compound  symmetry  functional  result
Y3Ga4Al7  C2/m, #12  r²SCAN  energy above hull 12 meV/atom; cohesive energy 3.94 eV/atom; states at Fermi level 0.28 per eV per atom; unenhanced Sommerfeld coefficient 9.2 mJ/(mol K²); density 4.65 g/cm³
LaSc2Co9  R-3m, #166  r²SCAN  energy above hull 40 meV/atom; cohesive energy 4.65 eV/atom; states at Fermi level 0.99 per eV per atom; unenhanced Sommerfeld coefficient 27.8 mJ/(mol K²); density 7.47 g/cm³
SmRuGe  P4/nmm, #129  r²SCAN  energy above hull 33 meV/atom; states at Fermi level 0.70 per eV per atom; unenhanced Sommerfeld coefficient 4.95 mJ/(mol K²); density 8.71 g/cm³
Ti4Co2Al5  P2/m  r²SCAN  energy above hull 106 meV/atom; cohesive energy 4.60 eV/atom; states at Fermi level 0.37 per eV per atom; unenhanced Sommerfeld coefficient 9.6 mJ/(mol K²); density 4.39 g/cm³
Ba5Zn4Al  P4/mmm, #123  r²SCAN  energy above hull 65 meV/atom; cohesive energy 2.11 eV/atom; states at Fermi level 0.69 per eV per atom; unenhanced Sommerfeld coefficient 16.2 mJ/(mol K²); density 4.73 g/cm³
YScSn2  Pmc2_1, #26  r²SCAN  energy above hull 85 meV/atom; cohesive energy 4.38 eV/atom; states at Fermi level 0.47 per eV per atom; unenhanced Sommerfeld coefficient 4.48 mJ/(mol K²); density 5.99 g/cm³; formation energy with spin-orbit coupling -0.713 eV/atom
ZrNiAg  P4/nmm, #129  r²SCAN  energy above hull 63 meV/atom; cohesive energy 4.65 eV/atom; states at Fermi level 0.35 per eV per atom; unenhanced Sommerfeld coefficient 2.46 mJ/(mol K²); density 8.60 g/cm³
BaNi6Ga4  P-6m2, #187  r²SCAN  energy above hull 140 meV/atom; cohesive energy 3.99 eV/atom; states at Fermi level 0.56 per eV per atom; unenhanced Sommerfeld coefficient 14.4 mJ/(mol K²); density 7.97 g/cm³
Hf2Co12Si7  P-6  r²SCAN  energy above hull 18 meV/atom; cohesive energy 5.34 eV/atom; states at Fermi level 0.54 per eV per atom; unenhanced Sommerfeld coefficient 26.9 mJ/(mol K²); density 8.45 g/cm³; formation energy with spin-orbit coupling -0.474 eV/atom
Sr2PdCmO6  P2_1/c, #14  r²SCAN  energy above hull 20 meV/atom; cohesive energy 5.18 eV/atom; states at Fermi level 0.40 per eV per atom; unenhanced Sommerfeld coefficient 1.13 ×10⁻⁴ k_B/K per atom; density 7.49 g/cm³; net moment 6 μB per formula unit
CuZn2Ga8  C2/m  r²SCAN  energy above hull 94 meV/atom; cohesive energy 2.62 eV/atom; states at Fermi level 0.26 per eV per atom; unenhanced Sommerfeld coefficient 6.6 mJ/(mol K²); density 6.47 g/cm³
TiPdIn2  P4/mmm, #123  r²SCAN  energy above hull 36 meV/atom; cohesive energy 3.81 eV/atom; states at Fermi level 0.41 per eV per atom; unenhanced Sommerfeld coefficient 3.92 mJ/(mol K²); density 8.71 g/cm³